SnPb2Cd2S5 (space group Cm) was studied in LDA (VWN) (remark: doubtful: it includes the strain energy of another functional's geometry), where its energy of mixing from Pb3Cd2S5 and Sn3Cd2S5 in the C2/m structure equals 2.537 meV/atom.